Calculations on MnTlNaCl4 [P21/m] with r2SCAN with spin–orbit coupling yield a magnetic anisotropy energy of 0.016 meV per magnetic atom.
With r2SCAN with spin–orbit coupling, we obtain for Ni14Y3Ca [R3m] a magnetic anisotropy energy of 0.0077 meV per magnetic atom and a spin magnetisation of 0.19 T.
With r2SCAN with spin–orbit coupling, we obtain for Rh3Fe3Si2 [R3m] a magnetic anisotropy energy of 0.019 meV per magnetic atom and a spin magnetisation of 1.22 T.
With r2SCAN with spin–orbit coupling, we obtain for TiCrSbO6 [P42nm] a magnetic anisotropy energy of -0.039 meV per magnetic atom.
Calculations on CuCo5Ti6 [Immm] with r2SCAN with spin–orbit coupling yield a magnetic anisotropy energy of 0.0011 meV per magnetic atom, a magnetic hardness parameter of 0.31 and a spin magnetisation of 0.26 T.
Calculations on Fe8MgSc3 [R3m] with r2SCAN with spin–orbit coupling yield a magnetic anisotropy energy of -0.0080 meV per magnetic atom and a spin magnetisation of 1.05 T.
Calculations on Fe2RaSe4 [I4/m] with r2SCAN with spin–orbit coupling yield a magnetic anisotropy energy of -0.15 meV per magnetic atom.
With r2SCAN with spin–orbit coupling, we obtain for Al3V13 [Amm2] a magnetic anisotropy energy of 0.0031 meV per magnetic atom and a spin magnetisation of 0.06 T.
Calculations on CrMn6SnN2 [P4/mmm] with r2SCAN with spin–orbit coupling yield a magnetic anisotropy energy of 0.030 meV per magnetic atom, a magnetic anisotropy field of 1.6 T, a magnetic hardness parameter of 1.39, a bound on the energy product of 33 kJ/m³ and a spin magnetisation of 0.40 T.